{"formula": "hexagonal LiAl2", "sg": "P6_3/mmc, No. 194", "xc": "DFT (r2SCAN)", "conventional cell volume [Å³]": 217.8, "number of formula units Z": 4, "volume per atom [Å³]": 18.15}